Computed values

BaNd2S4 in I-42d / HSE (remark: 4f moments left out) / net magnetic moment μ 0.00 Bohr magnetons per atom
stannite Ag2CdGeSe4 in No. 121, Sb on the Ge site, optimal growth conditions for forming the defect / r2SCAN+rVV10 with HSE06 band edges / formation energy at the VBM for charge state +1 0.27 eV / formation energy at the VBM for charge state 0 0.94 eV / formation energy at the VBM for charge state -1 1.94 eV
RbPN2 in No. 140 / GGA-PBEsol / Debye temperature (elastic) 235.8 K
PdB2O4 in No. 122 / r2SCAN+SOC (remark: The undoped crystal's own electrons and holes change the coefficient by 10 μV/K or more up to 10¹⁹ per cm³ at 900 K, and the second set's often at heavier doping and lower temperature too. Those values hang on the gap, and on giving electrons and holes the same relaxation time. r2SCAN usually makes a gap too narrow. HSE06 gives these bands a gap of 2.92 eV; The holes are so heavy that they may hop rather than move in bands, which the calculation assumes) / relaxation-time-normalized electrical conductivity of the undoped crystal at 600 K 7.9e-05 ×10¹⁸ per Ω m s / relaxation-time-normalized electrical conductivity of the undoped crystal at 900 K 0.0060 ×10¹⁸ per Ω m s
SrMgF4 in Cmc21, F vacancy, site 4a at 0 0.47 0.39, in the growth that favours it most / r2SCAN with HSE06 band edges / midgap formation energy -1.81 eV
Hf2ZnIn in I4/mmm / r²SCAN / 5d-projected electron count per Hf site in the occupied bands 3.3 / mean energy of the filled hafnium 5d states measured from the Fermi level -1.75 eV / 3d-projected electron count per Zn site in the occupied bands 9.9 / mean energy of the filled zinc 3d states measured from the Fermi level -7.22 eV / 5s-projected electron count per In site in the occupied bands 1.2 / mean energy of the filled indium 5s states measured from the Fermi level -6.42 eV
Ca5Ge3O11 in No. 2, mobile electrons / r2SCAN+SOC / Seebeck coefficient S at T = 300 K and doping concentration 1e+18 cm⁻³ -398 uV/K / Seebeck coefficient S at T = 300 K and doping concentration 1e+19 cm⁻³ -208 uV/K / Seebeck coefficient S at T = 300 K and doping concentration 1e+20 cm⁻³ -66 uV/K
CsWBr6 in No. 166 / r2SCAN+SOC / N(E) within ~0.2 eV of EF 1.052 states/eV per atom
YPt5Sn2 in No. 71 / r²SCAN / bare Drude plasma energy 4.22 eV / lowest bare plasma energy over all polarisations 2.58 eV / energy of the lowest-lying plasmon 13.07 eV / quasi-static Q_LSPR (−ε1/ε2) at 633 nm 0.01 / total solar absorptance of an opaque surface 43 % / visible light transmission (VLT) through a 10 nm film 26 %
Ba2Si in No. 62, T = 600 K / r²SCAN / median heat-carrier MFP 5.8 nm / median velocity of the phonons responsible for heat conduction 1.4 km/s / thermal-conductivity-weighted median phonon lifetime 4.1 ps
Co2Pd2Zn3 in I4/mmm, double counting: fixed, bands: r2scan, kelvin: 600 / r2SCAN+DMFT at 600 K with a fixed double counting, paramagnetic / DMFT gap in the paramagnetic phase 0.0 eV / largest long-time local moment (z component, paramagnetic DMFT) 0.71 μ_B / maximum DMFT instantaneous local moment √⟨m_z²⟩ 1.49 μ_B
NaSrCrF6 in No. 14 / r2SCAN+U / energy above the ground-state hull 0.0 meV/atom / density ρ 3.72 g/cm^3